* Hg2AsI (P3m1): DFT (PBE) unit-cell volume 146.3 Å³, number of formula units Z 1
* cubic Ta3Be2GaC (No. 227): r2SCAN meta-GGA volume of the conventional unit cell 1467 Å³, number of atoms in the cell 112
* monoclinic MoWS2Se2 (No. 8): GFN1-xTB (tight binding) (remark: doubtful: it relaxed to a cell whose proportions differ from the given one's by over 8%) unit cell volume 216.7 Å³, number of formula units Z 2
* trigonal PtSn4 (No. 152): PET-OMat-S (machine-learned potential) unit cell volume (15 atoms) 378.5 Å³
* Li (Im-3m): PET-OMAD-S (machine-learned potential) unit cell volume 40.47 Å³, number of atoms in the cell 2
* baddeleyite-type TiO2 (No. 14): r2SCAN meta-GGA cell volume (12 atoms) 116.0 Å³
* MgSc4Ag (P4/mmm): PET-OMat-S (machine-learned potential) cell volume V (Z = 1) 138.4 Å³
* cubic Sc3InN4 (No. 221): MACE-MPA-0 (machine-learned potential) cell volume V 94.53 Å³, number of formula units Z 1, volume per atom 11.82 Å³